Simulation summary

Crystal & Symmetry & System & Functional & Remark & Result \\
\hline
GaNbO₄ & C2/m & - & r2SCAN & - & calculated minimum direct energy gap 4.30 eV \\
ZrPtGa & P6₃/mmc & uniaxial strain ∥ [112̄0]: +1.5%, transverse dimensions constant & PET-MAD-S 1.6 (machine-learned potential) & without LO-TO splitting & maximum zone-center phonon frequency (no LO-TO splitting) 250 1/cm \\
MgCoGa₂ & P2₁/c & - & r2SCAN & - & n(Co 3d) per atom summed over filled states 8.1; occupied Co 3d band centre relative to E_F -1.61 eV; n(Ga 4s) per atom summed over filled states 1.2; occupied Ga 4s band centre relative to E_F -6.82 eV; n(Ga 4p) per atom summed over filled states 2.5; occupied Ga 4p band centre relative to E_F -3.74 eV \\
La₃ZnN & Pnma & - & r2SCAN+rVV10 & - & n(N 2p) per atom summed over filled states 3.9; occupied N 2p band centre relative to E_F -3.06 eV \\
BiGa₂AlSe₆ & C2/c & - & r2SCAN+rVV10 & - & frequency of the highest phonon mode 402 1/cm; frequency of the uppermost LO branch as q → 0 402 1/cm; mean vibrational frequency 156 1/cm; Debye temperature from the mean phonon frequency 300 K; largest phonon band gap 56 1/cm; zero-point energy correction 29.0 meV atom⁻¹ \\
La₆YIn & P4/mmm & - & r2SCAN & - & closest La–In contact distance 3.62 Å; La–La nearest-neighbor distance 3.62 Å; closest La–Y contact distance 3.66 Å \\
Sc₁₂Co₆Cu & Im3̄ & - & r2SCAN & - & Co–Co nearest-neighbor distance 2.14 Å; closest Sc–Co contact distance 2.47 Å; closest Sc–Cu contact distance 3.14 Å \\
half-Heusler HfRuSb & - & - & r2SCAN & metallic, and in good metals electrons carry most of the heat & electronic thermal conductivity from the Wiedemann–Franz law at 300 K 14 W/m-K; K/μ 3.00; P-wave velocity V_P 4.55 km s⁻¹; transverse wave speed c_T 2.19 km s⁻¹; mean acoustic wave velocity 2.46 km s⁻¹; Debye temperature θ_D 267 K; minimum lattice thermal conductivity 0.66 W/m-K \\
bcc W(110) deposited on cubic AlAs(110) & - & - & r2SCAN+rVV10 & - & closest atomic contact across the interface 2.52 Å; interface dipole 0.455 eV \\
ordered Na₀.₅Li₀.₅BNH₅ & P1̄ & - & r2SCAN & - & elastic stiffness constant C24 1.9 GPa; elastic stiffness constant C25 -1.7 GPa; elastic stiffness constant C26 -0.5 GPa; elastic stiffness constant C34 3.8 GPa; elastic stiffness constant C35 -2.9 GPa; elastic stiffness constant C36 -0.2 GPa \\
Mg₅ZnO₆ & C2/m & magnesium vacancy defect, 4g site at (0, 0.33, 0) & HSE06 & - & ε(2-/-) − E_v 0.91 eV; E_c − ε(2-/-) 4.59 eV \\
Sn3GeO8 & Immm & at 600 K & r2SCAN & - & cubic force at classical thermal amplitudes (% of harmonic) 18; 4ph percentage of the scattering rate of heat-carrying modes 7; percentage of lattice thermal conductivity from wave-like tunnelling 5 \\
ScIr₂ & P6₃/mmc & - & r2SCAN & - & calculated density 14.39 g/cc; ΔE vs. competing phases -35 meV atom⁻¹; atomisation energy per atom 6.94 eV atom⁻¹; DOS(E_F) 0.34 per eV per atom \\
Cs₂Pr₂ZrSe₆ & C2/m & - & HSE06 & 4f levels left out & calculated E_g 2.27 eV \\
La₄AlSn₃ & Pmm2 & - & r2SCAN & - & rigidity modulus 31.4 GPa; elastic modulus (E) 79.5 GPa; transverse contraction ratio 0.27; calculated density 6.15 g/cc; bulk modulus under hydrostatic loading 57.2 GPa; universal anisotropy index (5G_V/G_R + K_V/K_R − 6) 1.0 \\
La₃HfBi₅ & P6₃/mcm & dilute Cu solute & r2SCAN+rVV10 & it replaces Hf & solution enthalpy at the solid solubility limit 1.29 eV; solute relaxation volume -5.2 Å³ per solute atom \\
HfCr₂Ga₄ & I4/mmm & - & r2SCAN & - & ⟨V_Bader⟩(Hf) 15.7 Å^3; ⟨V_Bader⟩(Cr) 12.4 Å^3; ⟨V_Bader⟩(Ga) 17.1 Å^3 \\
CuTa₂O₆ & Immm & - & r2SCAN & - & elastic stiffness constant C44 65.2 GPa; elastic stiffness constant C55 90.7 GPa; elastic stiffness constant C66 91.2 GPa \\
Bi₂CuO₃(SO₄) & C2/c & - & r2SCAN & - & valence-band hole effective mass at an angle of 6° to the reciprocal axis a* 25 m_0 \\
CaPd₄Bi₂ & P4₂/mnm & - & r2SCAN & - & cell volume per atom 20.8 A^3/atom \\
AgZn₂AlSe₄ & I4̄2m & (101) slab, terminated by half a plane of Ag, with Se beneath & r2SCAN & - & γ_surf 0.45 J m⁻² \\
ScPtSn & P6̄2m & - & r2SCAN & - & real part of the relative permittivity at 633 nm 12; absorptive part ε_2 of the complex permittivity for 633 nm light 20 \\
Cs₂KCdF₅ & Immm & - & r2SCAN & - & distance to the convex hull 81 meV atom⁻¹; atomisation energy per atom 3.59 eV atom⁻¹; calculated density 4.37 g/cc \\
hexagonal La₂O₃ & - & hydrogen–germanium complex (Hᵢ–Ge_La) & HSE06 & the host may rearrange around Ge_La–H_i(-2); some electrons of Ge_La–H_i(-3) may be the host's own; the host may rearrange around Ge_La–H_i(-3) & ε(3-/2-) − E_v 5.25 eV; E_c − ε(3-/2-) 0.06 eV \\
Sr₂FeCo₃Si₄ & Cm & - & r2SCAN & - & maximum local moment m_max 1.31 Bohr magnetons; μ_0M 0.00 T; absolute spin polarisation at the Fermi level 0.00 %; energetic preference for ferromagnetism over the lowest-lying alternative ordering -10.7 meV per magnetic atom \\
SrBi₂PuO₈ & Cmmm & - & r2SCAN & - & calculated E_g 0.00 eV \\
Rb₂NaPuBr₅ & Cmc2₁ & - & r2SCAN+U & - & local magnetic moment on Pu 5.59 Bohr magnetons \\
UV2O8 & Pnma & - & HSE06 & - & calculated minimum direct energy gap 3.92 eV; bandgap calculated with spin–orbit coupling (SOC) 3.83 eV; calculated smallest same-k valence-to-conduction gap with SOC 3.83 eV \\
Sr₂CaTe₃ & Immm & absolute temperature 300 K & r2SCAN+rVV10 & - & a-axis phonon thermal conductivity κ_ph 6.8 W/m-K; lattice thermal conductivity κ_l in the b direction 8.0 W/m-K; κ_L,c 6.2 W/m-K \\
CsRbSnTe₃ & P1̄ & - & r2SCAN+rVV10 shifted to the HSE06 gap & - & RI (long-wavelength limit) 2.34; clamped-ion dielectric permittivity ε(∞) 5.46; n(589 nm) 2.78; Δn (long-wavelength limit) 0.143; Δn(589 nm) 0.254; photon energy hν at the 1 per micron onset of direct absorption 1.96 eV \\
Fr₃KH₄ & Cmmm & - & r2SCAN+rVV10 shifted to the HSE06 gap & - & refractive index along the a axis at 589 nm 1.85; refractive index along the b axis at 589 nm 1.84; refractive index along the c axis at 589 nm 1.85 \\
W₂Be & I4/mcm & - & PBEsol & - & cell volume per atom 12.9 A^3/atom \\